{"formula": "hexagonal AsCdK", "sg": "P6₃/mmc, No. 194", "xc": "r2SCAN+rVV10", "heat of formation [eV atom⁻¹]": -0.52}
{"formula": "rhombohedral F₆NiSn", "sg": "R3̄, No. 148", "xc": "r2SCAN+rVV10", "heat of formation [eV atom⁻¹]": -2.59}
{"formula": "monoclinic AlAsGaSb", "sg": "Pm, No. 6", "case": "superlattice with a 1 + 1 repeat", "xc": "GGA-PBE", "heat of formation [eV atom⁻¹]": -0.26}
{"formula": "rhombohedral SSeTa", "sg": "R3m, No. 160", "xc": "r²SCAN", "heat of formation [eV atom⁻¹]": -1.06}
{"formula": "rhombohedral O₃PSTl₃", "sg": "R3̄, No. 148", "xc": "r2SCAN+rVV10", "heat of formation [eV atom⁻¹]": -1.34}
{"formula": "tetragonal Mo₂ReTa₅", "sg": "P4/mmm, No. 123", "xc": "r²SCAN", "heat of formation [eV atom⁻¹]": -0.27}
{"formula": "monoclinic Cu₃Ge₂LiO₆", "sg": "C2/m, No. 12", "xc": "r²SCAN", "heat of formation [eV atom⁻¹]": -1.43}
{"formula": "InAsO3", "sg": "R3m", "xc": "r²SCAN", "heat of formation [eV atom⁻¹]": -1.52}